Computed values

We ran DFT (r2SCAN) on BaAuZnGa2 (I-4m2) and found that its elastic stiffness C11 is 100 GPa, its elastic stiffness C12 is 25.1 GPa, its elastic stiffness C13 is 53.0 GPa, its elastic stiffness C33 is 71.1 GPa, its elastic stiffness C44 is 23.5 GPa and its elastic stiffness C66 is 17.1 GPa.

When α-trizinc divanadate is calculated with DFT (r2SCAN), the elastic stiffness C44 is 60.1 GPa, the elastic stiffness C55 is 67.3 GPa and the elastic stiffness C66 is 37.9 GPa.

When Tl2AgVS4 (C2/c) is calculated with r2SCAN+rVV10, the elastic stiffness C46 is -3.2 GPa.

When TaNb2W (P2/m) is calculated with DFT (r2SCAN), the elastic stiffness C44 is 47.4 GPa, the elastic stiffness C55 is 61.1 GPa, the elastic stiffness C66 is 66.6 GPa, the elastic stiffness C15 is -1.4 GPa, the elastic stiffness C25 is 18.9 GPa and the elastic stiffness C35 is -11.2 GPa.

We ran r2SCAN+rVV10 on K6CdTe4 (P63mc) and found that its elastic stiffness C11 is 33.1 GPa, its elastic stiffness C12 is 15.4 GPa, its elastic stiffness C13 is 12.6 GPa, its elastic stiffness C33 is 13.6 GPa and its elastic stiffness C44 is 8.4 GPa.

When Ca2Rh2AsP (Pmc2_1) is calculated with DFT (r2SCAN), the elastic stiffness C44 is 32.7 GPa, the elastic stiffness C55 is 34.7 GPa and the elastic stiffness C66 is 29.2 GPa.

We ran DFT (r2SCAN) on CaBe2Ge2-type LaNi2As2 and found that its elastic stiffness C11 is 196 GPa, its elastic stiffness C12 is 84.1 GPa, its elastic stiffness C13 is 88.9 GPa, its elastic stiffness C33 is 200 GPa, its elastic stiffness C44 is 67.8 GPa and its elastic stiffness C66 is 47.9 GPa.

We ran r2SCAN+U on NiCrO(PO4) (C2/c) and found that its elastic stiffness C11 is 349 GPa, its elastic stiffness C12 is 132 GPa, its elastic stiffness C13 is 120 GPa, its elastic stiffness C22 is 309 GPa, its elastic stiffness C23 is 110 GPa and its elastic stiffness C33 is 241 GPa.